DFT results

[PBEsol] Ge2Si11C in Imm2: volume = 18.7 Å³ per atom
[r²SCAN+rVV10 with HSE06 band edges] tetragonal CdMgTe2 in #115, Te interstitial (Te_i), at the defect's most favorable μ limit: formation energy with Fermi level in mid gap = 1.62 eV
[r²SCAN+rVV10] monoclinic niobium oxide dichloride in #5, (1 0 0) face: surface energy = 0.12 J/m²
[HSE06 with spin–orbit coupling] ZnTe0.4375Se0.5625/MgS0.3125Se0.4375Te0.25 heterostructure on a (001) InP substrate: electron barrier from the first layer into the second = 0.233 eV, hole barrier from the first layer into the second = 0.788 eV, calculated first layer's gap = 1.88 eV, calculated second layer's gap = 2.91 eV
[r2SCAN] AuGaO2 in R-3m: distance to the next valence band = 1.56 eV
[r²SCAN+U] tetragonal RhGaCoO4 in #91, at a temperature of 600 K: cubic forces at classical thermal displacements percent of harmonic = 20, four phonon percent of heat carrying phonons scattering = 6, tunnelling percent of conductivity = 5
[r2SCAN] hexagonal Ga2SrAs2 in #194: calculated least direct gap = 0.15 eV
[BEEF-vdW] L12 Pd3V, +3% strain applied along the [001] axis (remark: doubtful): mean Fermi velocity = 2.135 10⁵ m/s
[r2SCAN] Ti2Al0.75In0.25C in P63/mmc, random alloy: mixing energy = 3.4 meV/atom, interaction parameter = 0.073 eV per shared site, density = 4.60 g/cm³, volume above Vegard's law = 0.0 %
[r2SCAN] Li3SbS4 in I-42m: bulk modulus = 32 GPa
[r²SCAN shifted to the HSE06 gap] monoclinic Ra2AlCmO5 in #11: refractive index at long wavelengths = 1.92, electronic permittivity = 3.70, refractive index at 589 nm = 1.96, birefringence at long wavelengths = 0.039, birefringence at 589 nm = 0.042, Abbe number = 39
[r2SCAN] tetragonal AlMgBaGe2 in #119: mean Bader basin volume (Ba) = 27.2 Å³, mean Bader basin volume (Mg) = 6.7 Å³, mean Bader basin volume (Al) = 14.8 Å³, mean Bader basin volume (Ge) = 35.6 Å³
[r²SCAN+rVV10] cubic CoBiTe in #198: magnetic moment = 0.00 μB per atom
[r²SCAN+rVV10] monoclinic lead hydroxychloride in #12, small electron polaron (remark: no self-trapped carrier was found): trapping energy = 0.00 eV
[PBEsol+DMFT] monoclinic NbAgS3 in #11: largest lasting moment of a d shell in the paramagnet = 0.039 μB, largest instantaneous moment of a d shell = 1.642 μB
[r2SCAN] triclinic Ti13S24 in #2, (0 0 1) face, terminated by S (out of 4 S) over half a plane of Ti, 3 S (out of 4 S), 2 Ti, 4 S, 2 Ti, 4 S and 3 Ti: tensile surface stress averaged over directions = 0.1 N/m
[r2SCAN] orthorhombic ZnAgCu in #44: colour CIELAB (L*) = 96, colour CIELAB (a*) = -9, colour CIELAB (b*) = 27, colour CIELAB (C*) = 28
[r²SCAN+rVV10] LiBaLaTe3 in Cmcm: calculated least direct gap with spin-orbit coupling = 1.55 eV
[PBEsol] LiNbOsSn in F-43m: volume = 15.6 Å³ per atom
[r²SCAN+rVV10] Fr2PtPo2 in Immm: electron effective mass = 0.49 electron masses
[r2SCAN] cubic GaNbTa6 in #200: formation energy = -0.08 eV per atom
[r2SCAN] cubic GaRh12B6 in #204: volume = 11.5 Å³ per atom
[HSE06] HZO in #7, Al substitutional on Hf adjacent to an Al substitutional on Hf (Al_Hf–Al_Hf), modeled as an ordered alloy (remark: the host may rearrange around Al_Hf–Al_Hf(0); the host may rearrange around Al_Hf(+1)): binding energy (positive if they attract) (Fermi level at the host's own trapped hole's level) = 1.12 eV
[HSE06 with spin–orbit coupling] tetragonal AlCuGeTe4 in #82: undoped carriers of each sign (300 K) = 1e+14 per cm³, undoped carriers of each sign (600 K) = 9.2e+16 per cm³, undoped carriers of each sign (900 K) = 1.3e+18 per cm³